{"formula": "CuCoMnTe3", "sg": "P2_1/m, #11", "xc": "r2SCAN+rVV10", "Co atomic magnetic moment μ(Co) [μ_B]": -1.88, "Mn atomic magnetic moment μ(Mn) [μ_B]": 3.90}
{"formula": "CsCaI2Br", "sg": "P4/mmm", "xc": "r2SCAN+rVV10 shifted to the HSE06 gap", "no(589 nm)": 1.86, "c-axis refractive index at 589 nm": 1.83}
{"formula": "BaIrPtGa2", "sg": "P4/nmm, #129", "xc": "r²SCAN", "volume per atom [Å³ per atom]": 21}
{"formula": "Ag3Ni2RhO6", "sg": "C2/m, #12", "xc": "r2SCAN+U", "Fermi-level DOS projected onto Ag 4d orbitals (per eV per Ag atom)": 0.12, "Fermi-level DOS projected onto Ni 3d orbitals (per eV per Ni atom)": 0.20, "Fermi-level DOS projected onto Rh 4d orbitals (per eV per Rh atom)": 1.18, "Fermi-level DOS projected onto O 2p orbitals (per eV per O atom)": 0.32}